r2SCAN+rVV10 gives a neutral selenium vacancy defect (Vac_Se) in Ga2Cu2TeSe3 in C2 a change in net magnetic moment per vacancy of 0.00 Bohr magnetons. r2SCAN gives a neutral sulfur vacancy defect (Vac_S) in perovskite barium zirconium sulfide in Pnma a change in net magnetic moment per vacancy of 0.00 Bohr magnetons. r2SCAN+rVV10 predicts that a neutral chlorine vacancy defect (Vac_Cl) in cubic AgTlCs2Cl6 has a change in net magnetic moment per vacancy of 0.00 Bohr magnetons. r2SCAN+rVV10 gives a neutral sulfur vacancy defect (Vac_S) in ZnCdCa3As2S2 in P21/m a change in net magnetic moment per vacancy of 0.00 Bohr magnetons.